First-principles data

With DFT-PBEsol, we obtain for Sc2AgAuAl2 (P3) a volume of the unit cell of 325.9 Å³ and a number of formula units Z of 3.
With PBE+D3(BJ), we obtain for Al$_{2}$Ga$_{4}$Se$_{3}$S$_{3}$ (No. 8) a volume of the unit cell of 550.8 Å³, a number of formula units Z of 2 and a volume per atom of 22.95 Å³.
With MACE-MPA-0 (machine-learned potential), we obtain for Ba$_{2}$TaSnO$_{6}$ (No. 225) a volume of the unit cell of 615.1 Å³ and a number of formula units Z of 4.
With r2SCAN+U, we obtain for Sc$_{2}$V$_{3}$F$_{15}$ (No. 25) a volume of the unit cell of 315.6 Å³ and a number of formula units Z of 1.
Calculations on Mg$_{7}$S$_{5}$Se$_{2}$ (No. 166) with DFT-r2SCAN yield a volume of the unit cell (hexagonal axes) of 768.9 Å³, a number of formula units Z of 3 and a volume per atom of 18.31 Å³.
Calculations on Ag$_{3}$Ga$_{3}$Al$_{2}$ (No. 12) with DFT-r2SCAN yield a volume of the unit cell of 294.9 Å³, a number of atoms in the cell of 16 and a volume per atom of 18.43 Å³.
Calculations on Hg$_{4}$SSe$_{3}$ (No. 6) with PET-MAD-S 1.6 (machine-learned potential) yield a volume of the unit cell (8 atoms) of 231.0 Å³ and a volume per atom of 28.87 Å³.
Calculations on β-dimolybdenum nitride with PET-OMat-S (machine-learned potential) yield a volume of the unit cell of 144.7 Å³, a number of formula units Z of 4 and a volume per atom of 12.06 Å³.